DFT results

OsPdSb (F-43m) by hybrid DFT (HSE06) → elastic constant C44 64.26 GPa, Poisson's ratio (Hill average) 0.351, longitudinal speed of sound in a polycrystal 4.596 km/s, transverse speed of sound in a polycrystal 2.200 km/s, elastic Debye temperature 279.2 K
ilmenite-type lithium niobate, Zr substituting for Nb by the study of a defect in HSE06 (with r²SCAN's lattice and size correction) → defect's donor level by HSE06, below the conduction-band bottom 4.25 eV, defect's acceptor level by HSE06, above the valence-band top 1.36 eV, defect's deepest level by HSE06, from the nearer band edge 1.36 eV
ordered In$_{0.75}$Al$_{0.25}$N (Cm) by hybrid DFT (HSE06) → energy of formation -0.3 eV per atom
Pd$_3$AuSn$_2$ (Pmc2$_1$) by DFT (r2SCAN) → plasma frequency 5.35 eV, rms Fermi velocity 7.94 ×10⁵ m/s, resistivity times mean free path 14.2 ×10⁻¹⁶ Ω m², lowest plasma frequency 4.74 eV, highest plasma frequency 6.12 eV, resistivity times mean free path along best axis 11.4 ×10⁻¹⁶ Ω m²
Zn$_4$Sb$_2$IBr (I-4) by hybrid DFT (HSE06) → calculated band gap 1.8 eV
ZnGe(SO$_4$)$_3$ (R3c) by DFT (r2SCAN) → elastic constant (C11) 103 GPa, elastic constant (C12) 28.6 GPa, elastic constant (C13) 77.0 GPa, elastic constant (C33) 187 GPa, elastic constant (C44) 57.0 GPa, elastic constant (C14) -14.4 GPa
Cr$_5$Ge$_3$C (P6$_3$/mcm) by DFT (r2SCAN) → bulk modulus 70 GPa
delafossite AgRhO$_2$ (R-3m) by DFT (r2SCAN) → mean on site force constant (Ag) 124 N/m, mean on site force constant (Rh) 511 N/m, mean on site force constant (O) 250 N/m
Mg4NiGa (C2/c) by DFT (r2SCAN) → field gradient Vzz (Ni) -4.47 ×10²¹ V/m², field gradient's asymmetry (Ni) 0.15, quadrupole coupling size (Ni) 17.5 MHz, highest NQR line (Ni) 8.79 MHz, field gradient Vzz (Ga) 3.42 ×10²¹ V/m², field gradient's asymmetry (Ga) 0.56
TaNi$_3$(100) deposited on Pt$_2$B(0001) by r²SCAN+rVV10 → work of separation 4.58 J/m², shortest distance across 2.47 Å, contact potential -0.41 eV
KNiRhCl6 (P-31m) by PET-OMat-S (machine-learned potential) → energy of formation -1.1 eV per atom
C$_{14}$H$_{18}$N$_4$Se$_2$ (P-1) by r²SCAN+rVV10 → electrons per atom (filled shells, Se 4p) 3.9, band centre from the valence band top (filled shells, Se 4p) -2.60 eV